Computed values

LDA gives GaB5N4As2 [Amm2] a cell volume V (Z = 2) of 295.4 Å³.

PBE gives monoclinic Sn3Si4C5Ge2 [Cm, no. 8] a cell volume V of 437.5 Å³ and a number of atoms in the cell of 28.

PBE gives Ti2SiTe2 [R-3m] a unit cell volume (hexagonal axes, 15 atoms) of 345.5 Å³.

PET-MAD-S 1.6 (machine-learned potential) gives orthorhombic TaNb2W5 [Cmcm, no. 63] a conventional cell volume of 533.9 Å³ and a number of atoms in the cell of 32.

r²SCAN gives hexagonal ReOs3 [P63/mmc, no. 194] a volume of the unit cell of 113.2 Å³, a number of formula units Z of 2 and a volume per atom of 14.15 Å³.

EAM (force field) gives monoclinic ZrPd6Au2 [C2/m, no. 12] a unit-cell volume of 293.6 Å³ and a number of atoms in the cell of 18.

r²SCAN gives BeGeSi2As2 [Cmc21] a unit-cell volume of 474.0 Å³ and a number of formula units Z of 4.

PBE gives orthorhombic Hf2NbN3 [Immm, no. 71] a cell volume V of 136.7 Å³ and a number of atoms in the cell of 12.